Computed values

crystal, symmetry, method, result
HfZr₂N, C2, OFR2, cell volume (16 atoms) 282.7 Å³
CsSc2S3, P-3m1, r2SCAN+rVV10, cell volume 135.4 Å³; number of atoms in the cell 6
In₅N₂Sb₃, Imm2, DFT-PBEsol, cell volume (Z = 2) 460.1 Å³
PdTe, P6₃mc, DFT-PBEsol, cell volume (Z = 2) 101.5 Å³
Li₂TiTeO₆, Pnn2, DFT-r2SCAN, cell volume 209.0 Å³; number of atoms in the cell 20
clinopyroxene LiCrGe₂O₆, P2₁/c, DFT-PBE, cell volume 448.4 Å³; number of formula units Z 4
Ti₅WMn₆, Cmmm, DFT-r2SCAN, cell volume 318.7 Å³; number of formula units Z 2
MoNi₃Zn₂, P4/mmm, DFT-PBEsol, cell volume 71.30 Å³; number of formula units Z 1; volume per atom 11.88 Å³
Nb4Pd3PtSi8, I-42m, DFT-r2SCAN, cell volume (32 atoms) 484.4 Å³
Li2BaSnTe4, I-42m, DFT-r2SCAN, cell volume (Z = 2) 545.4 Å³
AsS₂, P6₃/mmc, DFT (LDA), cell volume (Z = 2) 107.6 Å³
Tl₂HSBr, P4mm, DFT (LDA), cell volume (5 atoms) 115.8 Å³